r²SCAN+rVV10 predicts that Co2AlSi2(01-11)/GeSb2Te4(0001) has a shortest distance across of 2.51 Å and an interface dipole of 0.21 eV.
r2SCAN meta-GGA predicts that BiMgGaS4 (Imma) has an electron density of states mass of 0.25 m_e, an effective density of conduction states at 300 K of 3.1e+18 per cm³, a distance to the next conduction band of 0.91 eV, a hole mass of 0.61 m_e, a hole density of states mass of 0.77 m_e and an effective density of valence states at 300 K of 1.7e+19 per cm³.
r2SCAN meta-GGA gives Ca2AlTaO6 (Fm-3m) a mean electron effective mass of 0.79 electron masses.
r²SCAN+rVV10 with HSE06 band edges predicts that a germanium-on-tellurium antisite defect (GeTe) in Ga2GeTe (I-42d) (in the growth that favours it most) (remark: further charges may be stable) has a formation energy with Fermi level at valence band top (charge -1) of 1.20 eV and a formation energy with Fermi level at valence band top (charge -2) of 1.33 eV.
LAK gives GaAl3Sb3As (R3m) a calculated smallest direct gap of 0.646 eV.
GFN1-xTB (tight binding) gives SnGeSi14C4 (Pm) (remark: doubtful: this method may have relaxed the cell to another structure than the given one) a density of states within about 0.4 eV of the Fermi level of 0.160 states/eV per atom and an energy of mixing from GeSi7C2 and SnSi7C2 in the R3m structure of -19.69 meV/atom.
a learned potential, on a structure that the potential relaxed and DFT didn't predicts that Zr13N14 (C2/m) has a volume by a learned potential, on a structure that it relaxed and DFT didn't of 12.95 Å³ per atom, a formation energy by a learned potential, on a structure that it relaxed and DFT didn't of -1.768 eV per atom and an energy above rivals by a learned potential, on a structure that it relaxed and DFT didn't of 88 meV per atom.
r2SCAN meta-GGA gives BaBi2S4 (Cmcm) (on the lattice of SrBi2S4) (remark: doubtful) an extinction coefficient at 589 nm of 0.313.
r2SCAN meta-GGA gives Ni3CrSe4 (P-43m) a volume of 19.6 Å³ per atom.
r²SCAN + spin-orbit coupling predicts that conduction-band electrons in Sn2WO5 (P2_1/c) has a Seebeck coefficient at 300 K (doping 1e+18 per cm³) of -602 μV/K, a Seebeck coefficient at 300 K (doping 1e+19 per cm³) of -404 μV/K, a Seebeck coefficient at 300 K (doping 1e+20 per cm³) of -209 μV/K and a Seebeck coefficient at 300 K (doping 1e+21 per cm³) of -44 μV/K.
r2SCAN meta-GGA predicts that Fe2Pt3Bi (I4/mmm) (remark: the magnetic order is undecided) has a net magnetic moment of 0.00 μB per atom.
r2SCAN meta-GGA predicts that Zr5Mn4Rh (P4/mmm) has an elastic constant (C11) of 135 GPa, an elastic constant (C12) of 70.6 GPa, an elastic constant (C13) of 78.5 GPa, an elastic constant (C33) of 102 GPa, an elastic constant (C44) of 47.9 GPa and an elastic constant (C66) of 33.9 GPa.
r²SCAN+rVV10 predicts that Ga5P3Te3 (Pmm2) has a vibrational free energy (50 K) of 35 meV/atom, a vibrational free energy (100 K) of 31 meV/atom, a vibrational free energy (200 K) of 11 meV/atom, a vibrational free energy (298 K) of -18 meV/atom, a vibrational free energy (600 K) of -150 meV/atom and a vibrational free energy (1000 K) of -384 meV/atom.
r²SCAN with HSE06 band edges predicts that a silver interstitial (Ag_i) in La3AgO6 (P2/m) (in equilibrium with the phases into which the crystal would decompose) (remark: further charges may be stable) has a formation energy with Fermi level in mid gap of 1.76 eV.
r2SCAN meta-GGA predicts that NaEuSiO4 (Pnma) has an electron mass (along b) of 12 m_e, an electron mass (along a) of 18 m_e and an electron mass (along c) of 48 m_e.
GGA-PBEsol gives MgRhAl (I4mm) a density of 5.55 g/cm³, an energy above competing phases of 136 meV/atom and a states at Fermi level of 0.70 per eV per atom.